DFT results

Cu3 Ni4 O12 Y1 in #204 by r2SCAN+U → E_hull 38 meV per atom, DOS at the Fermi level 0.17 per eV per atom, unenhanced Sommerfeld coefficient γ 8.0 mJ/(mol K²), mass density 6.32 g/cm^3
Ge1 Si2 Ti5 in #140 by DFT-r2SCAN → E_hull 31 meV per atom, cohesive energy 5.33 eV atom⁻¹, DOS at the Fermi level 0.67 per eV per atom, unenhanced Sommerfeld coefficient γ 12.72 mJ/(mol K²), mass density 4.91 g/cm^3
Co1 Si1 Sn1 in #216 by PBEsol+DMFT → electronic specific-heat coefficient γ 4.053 mJ/(mol K²)
spinel ZnGa2O4 in #227 by DFT-r2SCAN → vibrational entropy at 50 K 4.9 J/(mol K), vibrational entropy at 100 K 24.5 J/(mol K), vibrational entropy at 200 K 74.9 J/(mol K), vibrational entropy at 298 K 121.1 J/(mol K), vibrational entropy at 600 K 225.4 J/(mol K), vibrational entropy at 1000 K 310.1 J/(mol K)
Au5 Sc1 Zn4 in #123 by DFT-r2SCAN → E_hull 46 meV per atom, cohesive energy 3.07 eV atom⁻¹, DOS at the Fermi level 0.30 per eV per atom, unenhanced Sommerfeld coefficient γ 7.0 mJ/(mol K²), mass density 13.13 g/cm^3, formation energy per atom including spin-orbit coupling -0.379 eV atom⁻¹
W5Co in Cmmm, -0.75% uniaxial strain along [100] by PBEsol+DMFT → electronic specific-heat coefficient γ 39.594 mJ/(mol K²)
CsCl-type InPd by PET-OMAD-S (machine-learned potential) → average linear thermal expansion coefficient at room temperature 18.29 10⁻⁶/K, mean Gruneisen parameter ⟨γ⟩ (300 K) 2.943, isobaric heat capacity at room temperature 50.98 J/(mol K), third-law entropy at 298.15 K 86.60 J/(mol K)
In4 Li1 Zr3 in #123 by DFT-r2SCAN → E_hull 4 meV per atom, cohesive energy 3.95 eV atom⁻¹, DOS at the Fermi level 0.49 per eV per atom, unenhanced Sommerfeld coefficient γ 9.20 mJ/(mol K²), mass density 7.33 g/cm^3
amorphous Mg70Cu24Ag6 by DFT-r2SCAN (remark: a learned potential made the glass) → S_vib(300 K) 3.97 k_B per atom, zero-point vibrational energy 32.9 meV per atom
CaInSe2 in P4/mmm by r2SCAN+rVV10 → E_hull 67 meV per atom, cohesive energy 3.99 eV atom⁻¹, DOS at the Fermi level 0.28 per eV per atom, unenhanced Sommerfeld coefficient γ 2.60 mJ/(mol K²), mass density 5.11 g/cm^3
Ag8 Ga7 Mn1 O16 in #12 by a learned potential, harmonic, at constant volume, without any electrons' part, on a structure that the potential relaxed and DFT didn't → harmonic heat capacity at 298 K by a learned potential 624 J/(mol K)
Ge1 Mn4 Se8 in #216 by DFT-r2SCAN → C_V at 50 K 121 J/(mol K), C_V at 100 K 228 J/(mol K), C_V at 200 K 294 J/(mol K), C_V at 298 K 309 J/(mol K), C_V at 600 K 321 J/(mol K), C_V at 1000 K 322 J/(mol K)
O1 Sc2 Zr1 in #194 by DFT-r2SCAN → E_hull 33 meV per atom, cohesive energy 5.73 eV atom⁻¹, DOS at the Fermi level 0.61 per eV per atom, unenhanced Sommerfeld coefficient γ 5.72 mJ/(mol K²), mass density 4.70 g/cm^3
1T-VS2 in #164, under +1.12% shear between [11-20] and [0001] by PBEsol+DMFT → electronic specific-heat coefficient γ 9.939 mJ/(mol K²)
ScWTcOs in F-43m by DFT-r2SCAN → E_hull 0.0 meV per atom, cohesive energy 6.93 eV atom⁻¹, DOS at the Fermi level 0.18 per eV per atom, unenhanced Sommerfeld coefficient γ 1.72 mJ/(mol K²), mass density 13.8 g/cm^3, formation energy per atom including spin-orbit coupling -0.325 eV atom⁻¹
LaRh3Sb2 in C2/m by r2SCAN, harmonic → r2SCAN vibrational entropy at 298 K 227.4 J/(mol K), highest zone-centre mode frequency from r²SCAN, neglecting LO–TO splitting 251 cm⁻¹, frequency of the leading phonon instability in r²SCAN (negative, 0 if no mode is unstable) 0 cm⁻¹, r2SCAN wavenumber of the lowest Γ-point optical phonon (negative when imaginary) 48 cm⁻¹, r2SCAN phonon frequency averaged over all modes 138 cm⁻¹, zero-point energy (ZPE) calculated with r2SCAN 25.7 meV per atom
FeCoB glass (atomic ratio Fe:Co:B = 61:27:12) by DFT-r2SCAN (remark: a learned potential made the glass) → S_vib(300 K) 3.19 k_B per atom, zero-point vibrational energy 44.1 meV per atom
In1 Mg1 Rh2 in #225 by DFT-r2SCAN → E_hull 0.0 meV per atom, cohesive energy 4.35 eV atom⁻¹, DOS at the Fermi level 0.32 per eV per atom, unenhanced Sommerfeld coefficient γ 3.04 mJ/(mol K²), mass density 9.20 g/cm^3
Hf1 N3 Y2 in #164 by DFT-r2SCAN → E_hull 9 meV per atom, cohesive energy 6.80 eV atom⁻¹, DOS at the Fermi level 0.18 per eV per atom, unenhanced Sommerfeld coefficient γ 2.58 mJ/(mol K²), mass density 8.22 g/cm^3, formation energy per atom including spin-orbit coupling -1.968 eV atom⁻¹
Ag3 Al2 Au3 in #47 by DFT-r2SCAN → E_hull 78 meV per atom, cohesive energy 3.41 eV atom⁻¹, DOS at the Fermi level 0.26 per eV per atom, unenhanced Sommerfeld coefficient γ 4.80 mJ/(mol K²), mass density 11.99 g/cm^3, formation energy per atom including spin-orbit coupling -0.163 eV atom⁻¹
Mg2 Ni1 Rh1 Sb2 in #72 by DFT-r2SCAN → E_hull 56 meV per atom, cohesive energy 3.57 eV atom⁻¹, DOS at the Fermi level 0.55 per eV per atom, unenhanced Sommerfeld coefficient γ 7.80 mJ/(mol K²), mass density 6.65 g/cm^3, formation energy per atom including spin-orbit coupling -0.463 eV atom⁻¹
CoFeScB glass (atomic ratio Co:Fe:Sc:B = 55:18:5:22) by DFT-r2SCAN (remark: a learned potential made the glass) → S_vib(300 K) 3.01 k_B per atom, zero-point vibrational energy 49.5 meV per atom
Ag1 Ru2 Y6 in #71 by DFT-r2SCAN → E_hull 39 meV per atom, cohesive energy 4.75 eV atom⁻¹, DOS at the Fermi level 0.86 per eV per atom, unenhanced Sommerfeld coefficient γ 18.18 mJ/(mol K²), mass density 6.07 g/cm^3
In3 Ni2 in #164 by DFT-r2SCAN → isobaric heat capacity at room temperature 124.0 J/(mol K), specific heat capacity at room temperature 0.269 J/g·K, electronic heat capacity 1.0 J/(mol K)
Ir4 Mg7 Y3 in #12 by DFT-r2SCAN → E_hull 75 meV per atom, cohesive energy 4.26 eV atom⁻¹, DOS at the Fermi level 0.42 per eV per atom, unenhanced Sommerfeld coefficient γ 13.9 mJ/(mol K²), mass density 7.05 g/cm^3, formation energy per atom including spin-orbit coupling -0.469 eV atom⁻¹
Al3 Ge2 Pd1 Zr3 in #189 by PBEsol+DMFT → electronic specific-heat coefficient γ 20.790 mJ/(mol K²)
Fe5 Si1 in #189, +1% (0001) biaxial strain, out-of-plane dimension fixed by PBEsol+DMFT → electronic specific-heat coefficient γ 59.316 mJ/(mol K²)
Cu1 Hf1 Sc1 Zn1 in #216 by DFT-r2SCAN → E_hull 88 meV per atom, cohesive energy 4.14 eV atom⁻¹, DOS at the Fermi level 0.89 per eV per atom, unenhanced Sommerfeld coefficient γ 8.40 mJ/(mol K²), mass density 8.39 g/cm^3, formation energy per atom including spin-orbit coupling -0.203 eV atom⁻¹
Ba2Co5Ge4 in C2/m by PBEsol+DMFT → electronic specific-heat coefficient γ 32.74 mJ/(mol K²)
Ge1 Rh2 Si1 Sr2 in #99, biaxially strained by -3% in the (001) plane by PBEsol+DMFT → electronic specific-heat coefficient γ 6.864 mJ/(mol K²)
RhPd2Ag in P4/mmm by DFT-r2SCAN → E_hull 65 meV per atom, cohesive energy 4.10 eV atom⁻¹, DOS at the Fermi level 0.52 per eV per atom, unenhanced Sommerfeld coefficient γ 4.92 mJ/(mol K²), mass density 11.51 g/cm^3
Ti2Ni2Ga in Immm by DFT-r2SCAN → E_hull 75 meV per atom, cohesive energy 4.74 eV atom⁻¹, DOS at the Fermi level 0.83 per eV per atom, unenhanced Sommerfeld coefficient γ 9.80 mJ/(mol K²), mass density 6.80 g/cm^3